At the r2SCAN+U level, Mg₂Ni₃O₈ (magnesium nickel oxide) (space group C2/m) shows an electron Fröhlich coupling constant of 0.922, a polaron binding energy for electrons of 61 meV, an electron-polaron mass m_pol of 1.8 m_e, a Frohlich coupling strength for holes of 1.78, a polaron binding energy for holes of 120 meV and a polaron-renormalised hole mass of 8.4 m_e.